DFT results

CuRuZn2 in Fm-3m, cubic was studied in rMS-RPBEl, where its unit cell volume equals 208.2 Å³, its number of atoms in the cell equals 16 and its volume per atom equals 13.01 Å³.
Within DFT-r2SCAN, Ca8Al2Ge in Immm is found to have a unit cell volume (22 atoms) of 678.7 Å³ and a volume per atom of 30.85 Å³.
β-CrO4P was studied in PET-OMat-S+D3(BJ) (machine-learned potential) (remark: not the ground state), where its cell volume V equals 253.4 Å³ and its number of formula units Z equals 4.
BaLi2Si in Pmmn, orthorhombic was studied in DFT-r2SCAN, where its unit cell volume (8 atoms) equals 198.1 Å³.
Within DFT-r2SCAN, B2FeNi3 in Fmm2, orthorhombic is found to have a volume of the conventional unit cell (Z = 4) of 209.5 Å³ and a volume per atom of 8.730 Å³.
Within DFT-PBEsol, GaPd2 in Pnma, orthorhombic is found to have a unit-cell volume of 171.7 Å³, a number of atoms in the cell of 12 and a volume per atom of 14.31 Å³.
Within DFT-r2SCAN, Ag2CeCsF8 in I422, tetragonal is found to have a unit cell volume of 418.8 Å³ and a number of atoms in the cell of 24.
Within MACE-MPA-0 (machine-learned potential), Al2B4SbPAs4 in Cm is found to have a cell volume V (Z = 2) of 404.6 Å³ and a volume per atom of 16.86 Å³.
orthorhombic BeN2Si in Pna21, orthorhombic was studied in DFT-PBEsol, where its volume of the unit cell (16 atoms) equals 133.6 Å³ and its volume per atom equals 8.352 Å³.
Within DFT-PBE, AuCuZn in Imma, orthorhombic is found to have a cell volume (12 atoms) of 195.2 Å³.
Within DFT-r2SCAN, CRe3U in Pm-3m, cubic is found to have a cell volume of 72.75 Å³ and a number of formula units Z of 1.
4H-Au in P63/mmc was studied in DFT-r2SCAN, where its unit cell volume (4 atoms) equals 70.36 Å³ and its volume per atom equals 17.59 Å³.